Computed values

1. Sr3YCoO6 (space group R-3c): r2SCAN+U elastic stiffness constant C11 204 GPa, elastic stiffness constant C12 74.9 GPa, elastic stiffness constant C13 64.1 GPa, elastic stiffness constant C33 300 GPa, elastic stiffness constant C44 72.7 GPa, elastic stiffness constant C14 8.2 GPa
2. SnP4 (space group P21/c): r2SCAN elastic stiffness constant C46 5.8 GPa
3. MnSc2TiO6 (space group R3): r2SCAN+U elastic stiffness constant C15 3.4 GPa
4. TaCl4 (space group C2/m): r2SCAN+rVV10 elastic stiffness constant C44 8.0 GPa, elastic stiffness constant C55 5.2 GPa, elastic stiffness constant C66 8.1 GPa, elastic stiffness constant C15 -2.7 GPa, elastic stiffness constant C25 1.2 GPa, elastic stiffness constant C35 0.5 GPa